First-principles data

- NaGaSiO4 (space group R3): r2SCAN formation energy -2.51 eV/atom
- KBiHf2O6 (space group P4mm): HSE06 formation energy -2.68 eV/atom
- C7H18N2O6 (space group P2_1): r2SCAN+rVV10 formation energy -0.56 eV/atom
- Al4P2AsSb (space group P3m1): PBEsol+D3(BJ) (remark: doubtful: it includes the strain energy of another functional's geometry) formation energy -0.29 eV/atom
- CdNiIn6V8O32 (space group P2/m): r2SCAN+U formation energy -2.08 eV/atom
- Sm2PdO4 (space group P2_1/c): r2SCAN formation energy -2.85 eV/atom
- Ru3PtAl4 (space group Pmmm): PBEsol formation energy -0.80 eV/atom
- Sn3TeS2 (space group Immm): r2SCAN+rVV10 formation energy -0.34 eV/atom